Computed values

- Ti (Fm-3m): PBEsol electron-phonon resistivity at 300 K 36 uOhm cm; vs measured: Ti (hexagonal): resistivity = 42 μΩ cm (ideal (bulk) value)